Cs3PoBr in P3m1 was studied in HSE06, where its calculated band gap equals 2.14 eV. Ta4Ni3P in #140 was studied in PBE, where its volume equals 14.6 Å³/atom. Li5CrI8 in #65 was studied in r²SCAN+rVV10, where its density equals 4.49 g/cm³, its energy above competing phases equals 6 meV/atom and its cohesive energy equals 2.83 eV/atom. TiW2CN2 in #187 was studied in PBE, where its density of states within about 0.2 eV of the Fermi level equals 0.249 states/eV per atom. Within r2SCAN, Ra2LuSbO6 in #225 is found to have a Fröhlich coupling α of the electrons of 1.69, a binding of the electrons' large polaron of 101.3 meV, a Fröhlich coupling α of the holes of 5.50, a binding of the holes' large polaron of 351.0 meV, an electronic permittivity behind the polarons of 4.11 and a static permittivity behind the polarons of 17.9. Sr2LaCl7 in P21/m was studied in r²SCAN+rVV10, where its volume equals 31.5 Å³/atom. Within PBEsol, half-Heusler hafnium nickel stannide (remark: without LO-TO splitting) is found to have a highest zone-center phonon of 230 cm-1. Within r²SCAN linear response, CuCr3O6 in #146 (transition: Curie) is found to have a Curie-Weiss temperature by linear response of -175 K and a magnon bandwidth by linear response of 447 meV. ScZr2C3 in #164 was studied in PBEsol, at 300 K with vibrations, where its volume at 300 K with vibrations by PBEsol equals 12.75 Å³ per atom. Na3BaSrN in P3m1 was studied in r2SCAN, where its volume equals 35.7 Å³/atom. The (10-10) surface of Li2Ac3Rh7 in P63/mmc was studied in r2SCAN, where its surface energy equals 1.24 J/m2. zinc phosphorus triselenide (Zn2P2Se6) in #163 was studied in HSE06+D3, where its volume equals 21.6 Å³/atom.